{"compound": "Rb8Hf4AsF21", "space_group": "P3m1", "method": "r2SCAN", "unit cell volume (Z = 1) [Å³]": 647.7}
{"compound": "In2AlSe4", "space_group": "P-42c", "method": "PBEsol", "unit cell volume [Å³]": 387.8, "number of atoms in the cell": 14}
{"compound": "SrRhF6", "space_group": "R-3", "method": "CHGNet 0.3.0 (machine-learned potential)", "cell volume (hexagonal axes, 24 atoms) [Å³]": 393.6, "volume per atom [Å³]": 16.40}
{"compound": "lanthanum tantalate", "space_group": "P2/c", "method": "r2SCAN", "volume of the conventional unit cell (Z = 2) [Å³]": 165.7, "volume per atom [Å³]": 13.81}
{"compound": "Zr3HfO8", "space_group": "Amm2", "method": "MACE-MPA-0+D3(BJ) (machine-learned potential)", "conventional cell volume [Å³]": 274.2, "number of formula units Z": 2}
{"compound": "Zn3CdS2Se2", "space_group": "Cm", "method": "HSE06", "unit cell volume [Å³]": 366.4, "number of formula units Z": 2}
{"compound": "TaWIr6", "space_group": "P-6m2", "method": "HISS+SOC", "cell volume [Å³]": 114.3, "number of formula units Z": 1}
{"compound": "InNaO", "space_group": "P4/mmm", "method": "PW91", "unit cell volume (Z = 1) [Å³]": 53.03}
{"compound": "Sr2HfTiO6", "space_group": "Fm-3m", "method": "r2SCAN", "unit cell volume [Å³]": 515.9, "number of formula units Z": 4, "volume per atom [Å³]": 12.90}
{"compound": "BaCdSn", "space_group": "P6_3mc", "method": "vdW-DF-cx", "unit cell volume [Å³]": 186.8, "number of formula units Z": 2, "volume per atom [Å³]": 31.13}
{"compound": "caesium chromate", "space_group": "Pnma", "method": "PBE+U", "unit cell volume [Å³]": 632.2, "number of formula units Z": 4}
{"compound": "Rb2K2HClBr2", "space_group": "P2/m", "method": "r2SCAN", "unit cell volume [Å³]": 279.3, "number of formula units Z": 1}